First-principles data

## ZrHfGe<sub>2</sub>O<sub>8</sub> (#119)
r2SCAN results
ordinary index of refraction n<sub>o</sub> (E ⊥ c): 1.987
n (E ∥ c): 2.084

## GaSiPS (P3m1)
r2SCAN results
ordinary index of refraction n<sub>o</sub> (E ⊥ c): 2.819
n (E ∥ c): 2.331

## Ta3SBr7 (Cm)
r2SCAN results
refractive index for light polarized along z: 2.112
index of refraction for a-polarized light: 2.586
n (E ∥ b): 2.596

## NbAg<sub>3</sub>Te<sub>2</sub>Se<sub>2</sub> (#35)
r2SCAN results
index of refraction for a-polarized light: 2.567
n (E ∥ b): 2.528
n (E ∥ c): 2.491

## β-NaFeO2-type magnesium silicon nitride
r2SCAN results
index of refraction for a-polarized light: 2.020
n (E ∥ b): 2.004
n (E ∥ c): 2.033

## SnRb<sub>2</sub>O<sub>2</sub> (#19)
r2SCAN results
index of refraction for a-polarized light: 1.887
n (E ∥ b): 1.895
n (E ∥ c): 1.862

## Hf<sub>3</sub>O<sub>3</sub>N<sub>2</sub> (#8)
r2SCAN results
refractive index with the optical electric field at polar angle 86° from the z-axis and azimuthal angle 180° from the x-axis: 2.131
refractive index with the optical electric field at polar angle 4° from the z-axis and azimuthal angle 0° from the x-axis: 2.248
n (E ∥ b): 2.351